First-principles data

formula; space group; method; result
SrSeO3; P21/m; PBEsol; "unit-cell volume (Z = 2) 150.4 Å³; volume per atom 15.04 Å³"
W2SiGe3; Amm2, No. 38; r2SCAN-L; "unit-cell volume 178.2 Å³; number of formula units Z 2; volume per atom 14.85 Å³"
AlTe; C2/m, No. 12; rMS-RPBEl; "unit-cell volume 98.87 Å³; number of atoms in the cell 4"
PdNiSi2; Pmc21, No. 26; r2SCAN; "unit-cell volume 106.6 Å³; number of atoms in the cell 8"
NaAgCdGeSe4; I-4, No. 82; vdW-DF3-opt1; "unit-cell volume 428.6 Å³; number of formula units Z 2; volume per atom 26.79 Å³"
α-CF4; C2/c, No. 15; PET-OMAD-S+D3(BJ) (machine-learned potential); "unit-cell volume 296.5 Å³; number of atoms in the cell 20; volume per atom 14.83 Å³"
Hf3Ir3Co3AlIn2; Imm2, No. 44; SevenNet-0 (machine-learned potential); unit-cell volume (24 atoms) 383.0 Å³
Zr2WSi2; P4/mbm, No. 127; PET-OMat-S (machine-learned potential); unit-cell volume (Z = 2) 171.1 Å³